formula & space group & theory & remark & total magnetic moment [μB per formula unit] \\
\hline
ScHf7O16 & Fm-3m & r2SCAN & - & 0.00 \\
Ba2AuAs & Fm-3m & r²SCAN+rVV10 & - & 0.00 \\
ZnNiIn₄O₈ & F4̄3m & PBEsol & another spin order may be lower & 2.01 \\
EuAlH₅ & Immm & r2SCAN & - & 7.0 \\
Rb₆TaNbSe₈ & F4̄3m & HSE06 & - & 0.00 \\
YAgSn2 & P4/mmm & r2SCAN & - & 0.00 \\
Mg₂IrO₄ & Pna2₁ & r2SCAN & - & 0.00 \\
L12 ScIn₃ & - & r²SCAN+rVV10 & - & 0.00 \\
MnCo₃Ni₄Ge₄ & P3̄m1 & r2SCAN & - & 0.00 \\
Ca2MgIr2 & C2/c & r2SCAN & - & 0.49 \\
La2PbSe & P4/mmm & r²SCAN+rVV10 & - & 0.00 \\
CaU₂N₄ & R3̄m & r2SCAN & the magnetic order is undecided & 2.00 \\
Cs₃K₃Gd₂Cl₁₂ & P1 & r²SCAN+rVV10 & the magnetic order is undecided & 14.0 \\
CaCu₃Pt₄O₁₂ & Im3̄ & r2SCAN & - & 0.00 \\
L21 Ni₂NbAl & - & r2SCAN & - & 0.00 \\
NaTlTe2 & I-42d & r²SCAN+rVV10 & - & 0.00 \\